Calculated properties

Within r2SCAN, Ga2Al4O9 (P-3c1) is found to have a cell volume (30 atoms) of 266.1 Å³.

Within r2SCAN, MgZnSi2O6 (Pbca) is found to have a cell volume (80 atoms) of 863.2 Å³.

Within r2SCAN, Cd2NaKSb2 (P-3m1) is found to have a cell volume of 181.6 Å³, a number of formula units Z of 1 and a volume per atom of 30.27 Å³.

Within LDA, Cs4CrSe4 (I-42m) is found to have a cell volume of 659.3 Å³ and a number of formula units Z of 2.

Within PET-OMAD-S (machine-learned potential), RuSi (ruthenium monosilicide) (P63/mmc) is found to have a cell volume (Z = 2) of 65.86 Å³.

Within PW91, beta-tin (I41/amd) is found to have a cell volume of 113.7 Å³, a number of atoms in the cell of 4 and a volume per atom of 28.43 Å³.

Within r2SCAN, TaBiCa2O6 (P4/mmm) is found to have a cell volume (10 atoms) of 149.2 Å³.

Within r2SCAN, Al3Zn4La2Ge (P-4m2) is found to have a cell volume (Z = 1) of 198.9 Å³.

Within r2SCAN, ZrScSi (P-62m) is found to have a cell volume of 177.2 Å³ and a number of atoms in the cell of 9.

rock-salt rubidium bromide was studied in PBE, where its cell volume equals 345.7 Å³, its number of atoms in the cell equals 8 and its volume per atom equals 43.22 Å³.

Ba2SmMgN3 (P212121) was studied in r2SCAN, where its cell volume equals 551.3 Å³ and its number of atoms in the cell equals 28.

MoC (molybdenum monocarbide) (P63/mmc) was studied in PBE, where its cell volume equals 42.02 Å³, its number of atoms in the cell equals 4 and its volume per atom equals 10.50 Å³.

Within PBEsol, Mn5S8 (C2/m) is found to have a cell volume of 377.9 Å³, a number of atoms in the cell of 26 and a volume per atom of 14.53 Å³.

Nb3HfC2P2 (P3m1) was studied in HSE06, where its cell volume equals 110.0 Å³ and its number of atoms in the cell equals 8.

Cu2WV (Cmmm) was studied in PBEsol, where its cell volume (Z = 2) equals 103.0 Å³ and its volume per atom equals 12.88 Å³.

FeSi-type cobalt monosilicide was studied in PBE, where its cell volume equals 87.68 Å³ and its number of formula units Z equals 4.

Within PBEsol, InGa3N4 (R3m) is found to have a cell volume (hexagonal axes) of 296.6 Å³, a number of atoms in the cell of 24 and a volume per atom of 12.36 Å³.

AuSe (gold monoselenide) (C2/m) was studied in vdW-DF3-opt2, where its cell volume equals 183.8 Å³, its number of formula units Z equals 4 and its volume per atom equals 22.97 Å³.

Within SevenNet-0+D3(BJ) (machine-learned potential), MnAg2SeO6 (R3) is found to have a cell volume (hexagonal axes, 30 atoms) of 367.1 Å³ and a volume per atom of 12.24 Å³.

Mn7PbBa16I48 (P-1) was studied in r2SCAN+U+rVV10, where its cell volume (72 atoms) equals 2900 Å³.

GaZn2Rh4Ti (P4/mmm) was studied in r2SCAN+D3(BJ), where its cell volume (Z = 1) equals 106.8 Å³.

Within bond-order (force field), Cd3Te2Se (Cm) is found to have a cell volume of 761.5 Å³ and a number of formula units Z of 4.

Within r2SCAN+rVV10, Y6PtSb2 (P-62m) is found to have a cell volume of 245.4 Å³ and a number of formula units Z of 1.

AlNi6Sc12 (Im-3) was studied in r2SCAN, where its cell volume (Z = 2) equals 722.4 Å³.